DFT results

Q: What does HSE06+D3 give for Ge3 Ta5 (space group #140)?
A: The unit cell volume is 506.2 Å³ and the number of atoms in the cell is 32.

Q: What does GGA-PBEsol give for Cs1 Ge1 S5 Ta1 (space group #2)?
A: The unit cell volume is 416.7 Å³, the number of atoms in the cell is 16 and the volume per atom is 26.05 Å³.

Task: estimate the OFR2 result for Al1 Co1 Ni1 Ti1 (space group #47).
Answer: volume of the conventional unit cell 48.73 Å³, number of formula units Z 1 and volume per atom 12.18 Å³

Q: What does SevenNet-0 (machine-learned potential) give for Cs1 I3 Pb1 (space group #38)?
A: The unit cell volume (20 atoms) is 1025 Å³.

Q: What does r2SCAN meta-GGA give for Ga1 Sb2 Y1 (space group #20)?
A: The volume of the unit cell (Z = 4) is 406.7 Å³.

Q: What does MACE-MPA-0 (machine-learned potential) give for Cu1 Pt5 (space group #12)?
A: The unit-cell volume (Z = 2) is 181.2 Å³.

Task: estimate the rigid-ion Morse (force field) result for Co1 Mg1 O2 (space group #156) (remark: not the ground state).
Answer: unit-cell volume 48.09 Å³ and number of atoms in the cell 4

Q: What does r2SCAN meta-GGA give for Y3 Zn1 (space group #71)?
A: The unit cell volume is 222.2 Å³, the number of formula units Z is 2 and the volume per atom is 27.78 Å³.

Task: estimate the r2SCAN meta-GGA result for BiNbO4 (space group Cmc21).
Answer: unit cell volume 333.8 Å³, number of atoms in the cell 24 and volume per atom 13.91 Å³

Q: What does GGA-PBEsol give for Al5 Nb1 Pt2 (space group #69)?
A: The cell volume (32 atoms) is 485.9 Å³.

Q: What does r2SCAN meta-GGA give for In2 Y3 Zn3 (space group #63)?
A: The volume of the unit cell is 729.9 Å³ and the number of formula units Z is 4.

Task: estimate the PBE+U result for Li2 O5 Si1 Ti1 (space group #129).
Answer: volume of the unit cell (18 atoms) 189.2 Å³ and volume per atom 10.51 Å³

Task: estimate the r2SCAN meta-GGA result for beta-quartz SiO2.
Answer: unit cell volume (9 atoms) 122.8 Å³

Task: estimate the GGA-PBEsol result for Ca1 Lu2 O6 Sn1 (space group #146).
Answer: unit cell volume (hexagonal axes, 30 atoms) 400.8 Å³

Task: estimate the rev-vdW-DF2 result for Cd1 Cl2 (space group #166).
Answer: unit-cell volume (hexagonal axes, 9 atoms) 227.1 Å³

Task: estimate the GGA-PBEsol result for Z phase (CrNbN).
Answer: unit cell volume (Z = 2) 65.40 Å³